DFT results

Compound  Symmetry  Method  Result
rhombohedral In3 Sr4  R-3, no. 148  r2SCAN  conventional cell volume (hexagonal axes, Z = 6) 1479 Å³
trigonal Br1 H3 K4  P-3m1, no. 164  r²SCAN+rVV10  conventional cell volume (Z = 1) 204.2 Å³; volume per atom 25.53 Å³
orthorhombic Ga1 In1 N4 Sc2  Cmmm, no. 65  PBEsol  conventional cell volume 178.0 Å³; number of atoms in the cell 16
orthorhombic scandium diboride  Cmmm, no. 65  PET-OMat-S (machine-learned potential)  conventional cell volume 60.37 Å³; number of formula units Z 2
L21 Pd2MnGe  -  r2SCAN  conventional cell volume 236.8 Å³; number of formula units Z 4; volume per atom 14.80 Å³
hexagonal C3 Mo7  P6_3, no. 173  r2SCAN  conventional cell volume 255.2 Å³; number of formula units Z 2
K2Ni3Se4  Fddd  PBE  conventional cell volume (72 atoms) 1748 Å³
orthorhombic Ge1 Mn1 Pt1  Pnma, no. 62  r2SCAN  conventional cell volume 194.0 Å³; number of atoms in the cell 12
cubic perovskite BaNbO3  Pm-3m  r2SCAN  conventional cell volume 68.95 Å³; number of formula units Z 1
tetragonal B1 Ge1 Li1 O4  I-4, no. 82  SevenNet-0 (machine-learned potential)  conventional cell volume (Z = 2) 145.1 Å³
cubic F6 Hg1 Rb2 Zn1  Fm-3m, no. 225  r2SCAN  conventional cell volume 645.2 Å³; number of atoms in the cell 40
tetragonal Br2 Cd2 Cl4 Cs1 K1  I4/mmm, no. 139  GAM  conventional cell volume 647.1 Å³; number of formula units Z 2; volume per atom 32.35 Å³